Computed values

formula  space group  method  largest longitudinal component of the piezoelectric stress tensor in any direction [C/m²]  highest longitudinal piezoelectric charge constant d [pC/N]  max. piezo charge constant d (shear mode) [pC/N]  magnitude of the hydrostatic piezoelectric strain constant [pC/N]  longitudinal g_max [mV m/N]  highest thickness coupling coefficient k_t² [%]
Al₅Sb₃Te₃  Pmm2  r2SCAN+rVV10 and r2SCAN  0.12  1.8  4.2  1.4  19.6  0.2